We ran r2SCAN+U on monoclinic Li4FeGeO6 (C2) and found that its mean electron mass is 5.60 electron masses.
We ran r2SCAN on AgSb3S5 (C2/m) and found that its mean electron mass is 0.31 electron masses.